Calculated properties

## CuIrNi₂Sc₄ (space group R3̄m, #166), (101̄1) slab, terminated by half a layer of Cu, with Sc beneath
r2SCAN results
work function: 3.3 eV

## Ni₃Nb (space group P6₃/mmc, #194), (0001) slab, film thickness 8.5 Å
HSE06 results
work function: 4.9 eV

## Al₂Co₃B₂ (space group Cmmm, #65), (010) slab, Co-terminated, with B beneath
r2SCAN results
work function: 4.9 eV

## Sc3RhGaAl2Sn2 (space group Amm2), (010) surface, 6.0 Å film
PBEsol results
work function: 3.9 eV

## V2WRh (space group P4/mmm), (110) surface, 8.6 Å film
HSE06 results
work function: 4.7 eV

## InCu₄Y (space group F4̄3m, #216), (110) slab, terminated by half a layer of Cu, with YCu₂In beneath
r2SCAN results
work function: 4.2 eV

## Ni₂Fe₃ (space group Immm, #71), (011) slab, Ni-terminated, with Fe beneath
r2SCAN results
work function: 4.4 eV

## Au₄PtSc₅ (space group P4/mmm, #123), (101) slab, film thickness 13.2 Å
r2SCAN+SOC results
work function: 3.5 eV

## AgAuHf (space group P4/mmm, #123), (110) slab, film thickness 5.0 Å
vdW-DF results
work function: 4.0 eV

## AgPd₂Ca₃ (space group P4/mmm, #123), (001) slab, Ag-terminated, with Ca beneath
r2SCAN results
work function: 4.2 eV

## Pt₃Te₂ (space group R32, #155), (0001) slab, film thickness 10.6 Å
LDA results
work function: 5.4 eV

## Ca2Rh3Sb (space group R-3m), (01-15) surface
r2SCAN results
work function: 3.5 eV